Calculations on stannite Cu$_{2}$MnSnS$_{4}$ with r²SCAN yield a √⟨u_c²⟩ of Cu at 298 K of 0.136 Å, a u$_{rms}$,⊥c(Cu, 298 K) of 0.129 Å, a √⟨u_c²⟩ of Mn at 298 K of 0.118 Å, a u$_{rms}$,⊥c(Mn, 298 K) of 0.109 Å, a √⟨u_c²⟩ of Sn at 298 K of 0.094 Å and a u$_{rms}$,⊥c(Sn, 298 K) of 0.096 Å.
With r2SCAN+rVV10 with HSE06 band edges, we obtain for the Ag(110)/Ag$_{4}$SiO$_{4}$(111) interface (remark: this method failed a lab check: a barrier's change between two metals on one substrate) a φ$_{Bn}$ of 0.767 eV and a φ$_{Bp}$ of 1.03 eV.
With r²SCAN, we obtain for tetragonal Nb$_{6}$VRh (I4/mmm) (remark: metallic, and in good metals electrons carry most of the heat) a K/μ of 3.02, a v$_{l}$ of 5.49 km/s, a S-wave velocity V$_{S}$ of 2.63 km/s, an average speed of sound of 2.96 km/s, a Debye temperature of 343 K and a minimum lattice thermal conductivity κ$_{min}$ of 0.91 W/mK.
With LDA, we obtain for trigonal Ca$_{2}$TeCl$_{2}$ (P$\bar{3}$m1) a m$_{e}$* of 0.50 m_0.